HSE gives cubic LiIn2CrF6 (Fm-3m, No. 225) a theoretical smallest direct gap of 3.20 eV. r2SCAN+rVV10 predicts that CsTlSiTe3 (C2/m) has a theoretical smallest direct gap of 1.43 eV and a theoretical band gap with SOC of 1.29 eV. HSE gives cubic Cs2CdSnCl6 (Fm-3m, No. 225) a theoretical smallest direct gap of 3.41 eV, a theoretical band gap with SOC of 2.57 eV and a theoretical direct band gap with SOC of 3.39 eV. r²SCAN gives monoclinic Sr2IrTaO6 (C2/m, No. 12) a theoretical smallest direct gap of 1.91 eV and a theoretical band gap with SOC of 1.75 eV.